DFT results

Crystal	Symmetry	Theory	Remark	top zone-centre optical mode [1/cm]
MgCuSn2Sb4	I-4	PET-OMAD-S (machine-learned potential)	without LO-TO splitting	272